Calculated properties

| Compound | Symmetry | Method | Remark | Result |
|---|---|---|---|---|
| trigonal ordered Sn₀.₂₅Ge₀.₇₅ | P-3m1 | r2SCAN | - | volume of the unit cell 206.5 Å³; number of atoms in the cell 8 |
| tetragonal Pt₅Au | P4/mmm | HSE06 | - | volume of the unit cell (Z = 1) 93.26 Å³ |
| hexagonal TaAuZn | P6₃/mmc | r2SCAN | - | volume of the unit cell 96.66 Å³; number of atoms in the cell 6 |
| orthorhombic SnGeHfSiO₈ | Imm2 | PBEsol | - | volume of the unit cell 251.1 Å³; number of atoms in the cell 24 |
| rhombohedral CaZrN₂ | R-3m | PBEsol | - | volume of the unit cell (hexagonal axes, 12 atoms) 155.8 Å³ |
| tetragonal RhCo₃Ag₃Cu | P-4m2 | r2SCAN | doubtful: it relaxed to a cell whose proportions differ from the given one's by over 8% | volume of the unit cell (8 atoms) 112.6 Å³ |
| hexagonal TbIrBi | P6₃mc | r2SCAN | - | volume of the unit cell 138.4 Å³; number of atoms in the cell 6; volume per atom 23.07 Å³ |
| monoclinic ordered W₀.₅Mo₀.₅SSe | Pm | rev-vdW-DF2 | - | volume of the unit cell 115.0 Å³; number of atoms in the cell 6 |